DFT results

CuZn2GaS4 (Pmn2_1) | r2SCAN meta-GGA | unit cell volume: 305.6 Å³ | number of atoms in the cell: 16 | volume per atom: 19.10 Å³
Ni2IrPt3 (Cmmm) | r2SCAN meta-GGA | volume of the conventional unit cell: 328.1 Å³ | number of atoms in the cell: 24
La2Rh2In (P4/mbm) | r2SCAN meta-GGA | unit cell volume (10 atoms): 233.9 Å³
CaNb2O6 (C2/m) | vdW-DF | conventional cell volume: 261.7 Å³ | number of atoms in the cell: 18
Hf2CN (R-3m) | r2SCAN meta-GGA | unit cell volume (hexagonal axes): 144.5 Å³ | number of atoms in the cell: 12
Pb2CGe (R3m) | DFT (PBEsol) | volume of the unit cell (hexagonal axes, Z = 3): 295.0 Å³
CaGe3Se4 (Pm) | r2SCAN meta-GGA | conventional cell volume: 198.0 Å³ | number of atoms in the cell: 8
YVO2(SeO3)2 (P2_1/c) | r2SCAN meta-GGA | volume of the unit cell: 780.0 Å³ | number of atoms in the cell: 48
LaLuAl2O6 (I-42m) | MACE-MPA-0+D3(BJ) (machine-learned potential) | cell volume (Z = 2): 207.4 Å³
KNaLiBaInTe3 (P3m1) | r2SCAN meta-GGA | cell volume (Z = 1): 301.4 Å³
LaY3O (P4/mmm) | BEEF-vdW | cell volume V: 128.7 Å³ | number of formula units Z: 1
tetragonal WO3 (P4/ncc) | PET-OMAD-S (machine-learned potential) | cell volume (Z = 4): 218.6 Å³